Simulation summary

- AgIn₅Te₈ [P-42m]: r2SCAN and r2SCAN+rVV10 maximum Pockels coefficient r_max 8.17 pm/V, maximum n³r 234 pm/V, max. EO figure of merit n³r/εr (εr parallel to the field) 18.7 pm/V
- H₅NO₆PV [Pca2₁]: r2SCAN+rVV10 N 2p orbital occupancy per atom 4.2, DOS-weighted average of E − E_VBM over occupied N 2p states -6.40 eV, H 1s orbital occupancy per atom 0.4, DOS-weighted average of E − E_VBM over occupied H 1s states -6.57 eV, V 3d orbital occupancy per atom 2.9, DOS-weighted average of E − E_VBM over occupied V 3d states -3.06 eV
- amorphous Co–Hf–Fe–P (56 at.% Co, 18 at.% Hf, 12 at.% Fe and 14 at.% P): r²SCAN (remark: a learned potential made the glass) density ρ 9.94 g cm⁻³
- Be₂Hf [P6/mmm], (11-20) face, 5.7 Å thick: HSE average DOS within approximately ±0.2 eV of the Fermi level 0.475 states/eV per atom
- NbNi₁₂Sn₃ [P4/mmm]: r²SCAN total magnetic moment per atom 0.00 μB per atom
- ErSiTi [P4/nmm], (100) face, ErSiTi-terminated, with ErSiTi beneath: r²SCAN work function Φ 3.58 eV
- IrO₆RuSr₂ [R-3]: PBEsol+U (remark: without LO-TO splitting) top zone-centre optical mode 662 cm^-1
- P-6m2 TaN(11-20) on P21/m HfS3(001): r2SCAN+rVV10 closest atomic contact across the interface 2.42 Å, interface dipole barrier -0.02 eV
- AuCuSn₂Sr [I-4m2]: r²SCAN density of states at the Fermi level 0.31 per eV per atom
- GeS [P3m1], two-dimensional crystal, thickness of 2 layers: LDA cleavage energy 0.27 J/m2
- AlMn₃Ti₂ [P6₃/mmc]: r²SCAN density of states at the Fermi level 0.78 per eV per atom
- MoV [P4/mmm], (3+3) SL: PET-OMAD-S (machine-learned potential) average volume per atom 14.1 A^3/atom